Simulation summary

Na2CaCoO4 (I-4)
functional: r2SCAN+U shifted to the HSE06 gap
RI at 589 nm (polarization ⊥ c): 2.29
refractive index along the c axis at 589 nm: 1.79

BaZnGaF7 (P21/c)
functional: r2SCAN shifted to the HSE06 gap
refractive index n at 27° from [100] (λ = 589 nm): 1.50
refractive index for 589 nm light polarised parallel to the b-axis: 1.52
RI at 589 nm (32° from the c axis): 1.52

TlSnF7 (P21/c)
functional: r2SCAN shifted to the HSE06 gap
n (λ = 589 nm, E nearly ⊥ ab): 1.59
refractive index for 589 nm light polarised parallel to the b-axis: 1.59
refractive index n at 4° from [100] (λ = 589 nm): 1.60

Na2PaCl6 (P4_2/mnm)
functional: r2SCAN+rVV10 shifted to the HSE06 gap
RI at 589 nm (polarization ⊥ c): 1.66
refractive index along the c axis at 589 nm: 1.68

PbMgSn2Cl8 (P2/m)
functional: r2SCAN+rVV10 shifted to the HSE06 gap
refractive index along the c axis at 589 nm: 2.11
na(589 nm): 2.11
refractive index for 589 nm light polarised parallel to the b-axis: 2.14

NaLiGaBr3 (P2_1/m)
functional: r2SCAN+rVV10 shifted to the HSE06 gap
RI at 589 nm (27° from the c axis): 1.94
refractive index n at 15° from [100] (λ = 589 nm): 1.98
refractive index for 589 nm light polarised parallel to the b-axis: 1.98

tetragonal Na3PS4
functional: r2SCAN shifted to the HSE06 gap
RI at 589 nm (polarization ⊥ c): 2.10
refractive index along the c axis at 589 nm: 2.09

Ca3(SeO4)(TeO3)2 (P2_1)
functional: r2SCAN shifted to the HSE06 gap
refractive index at 589 nm normal to the bc plane: 1.78
refractive index along the c axis at 589 nm: 1.86
refractive index for 589 nm light polarised parallel to the b-axis: 1.87

La2CdB10O19 (C2)
functional: r2SCAN shifted to the HSE06 gap
refractive index for 589 nm light polarised parallel to the b-axis: 1.69
refractive index n at 38° from [100] (λ = 589 nm): 1.71
RI at 589 nm (40° from the c axis): 1.75

BaH4I2O10·2H2O (C2/c)
functional: r2SCAN shifted to the HSE06 gap
refractive index n at 35° from [100] (λ = 589 nm): 1.74
refractive index for 589 nm light polarised parallel to the b-axis: 1.79
RI at 589 nm (40° from the c axis): 1.80

RbCaAs (P4/nmm)
functional: r2SCAN+rVV10 shifted to the HSE06 gap
RI at 589 nm (polarization ⊥ c): 2.68
refractive index along the c axis at 589 nm: 2.66

C2H6N2O2 (P2_1/c)
functional: r2SCAN+rVV10 shifted to the HSE06 gap
refractive index for 589 nm light polarised parallel to the b-axis: 1.48
refractive index n at 19° from [100] (λ = 589 nm): 1.64
RI at 589 nm (17° from the c axis): 1.68

FeTi(PO4)2 (P21/m)
functional: r2SCAN+U shifted to the HSE06 gap
refractive index along the c axis at 589 nm: 1.97
refractive index for 589 nm light polarised parallel to the b-axis: 2.09
na(589 nm): 2.31

Tl5Se2Cl (P4/ncc)
functional: r2SCAN+rVV10 shifted to the HSE06 gap
RI at 589 nm (polarization ⊥ c): 4.23
refractive index along the c axis at 589 nm: 4.31

Pr2SbO5F (P21/c)
functional: r2SCAN shifted to the HSE06 gap
refractive index n at 12° from [100] (λ = 589 nm): 1.97
refractive index for 589 nm light polarised parallel to the b-axis: 1.98
RI at 589 nm (44° from the c axis): 2.00

LiGd(CN2)2 (P2_1/m)
functional: r2SCAN shifted to the HSE06 gap
refractive index for 589 nm light polarised parallel to the b-axis: 1.84
refractive index n at 33° from [100] (λ = 589 nm): 2.10
RI at 589 nm (43° from the c axis): 2.34

LaTi6O12 (Cm)
functional: r2SCAN+U shifted to the HSE06 gap
refractive index for 589 nm light polarised parallel to the b-axis: 1.69
na(589 nm): 1.65
index of refraction at 589 nm for light polarized perpendicular to the ab-plane: 2.23

RbGaVF6 (P312)
functional: r2SCAN+U shifted to the HSE06 gap
RI at 589 nm (polarization ⊥ c): 1.43
refractive index along the c axis at 589 nm: 1.42

BiAu3O6 (C2/m)
functional: r2SCAN shifted to the HSE06 gap
RI at 589 nm (40° from the c axis): 2.42
refractive index for 589 nm light polarised parallel to the b-axis: 3.18
refractive index n at 45° from [100] (λ = 589 nm): 3.21

NiSc2TiO6 (R3)
functional: r2SCAN+U shifted to the HSE06 gap
RI at 589 nm (polarization ⊥ c): 2.21
refractive index along the c axis at 589 nm: 2.15

Na(H2)(SH) (Pmc21)
functional: r2SCAN+rVV10 shifted to the HSE06 gap
na(589 nm): 1.53
refractive index for 589 nm light polarised parallel to the b-axis: 1.59
refractive index along the c axis at 589 nm: 1.56

GeAsP (P1)
functional: r2SCAN+rVV10 shifted to the HSE06 gap
RI at 589 nm (25° from the c axis): 4.00
refractive index n at 28° from [100] (λ = 589 nm): 4.07
real part of the refractive index at 589 nm with the electric field 45° off the b axis: 4.57

C13H15F3N2OS (P21)
functional: r2SCAN+rVV10 shifted to the HSE06 gap
RI at 589 nm (13° from the c axis): 1.60
refractive index for 589 nm light polarised parallel to the b-axis: 1.62
refractive index n at 12° from [100] (λ = 589 nm): 1.72

Zn2NBr (Pna21)
functional: r2SCAN shifted to the HSE06 gap
na(589 nm): 2.17
refractive index for 589 nm light polarised parallel to the b-axis: 2.22
refractive index along the c axis at 589 nm: 2.22